Cu2HfI6 (P-1) by r2SCAN+rVV10 → magnetic moment 0.00 μB/formula unit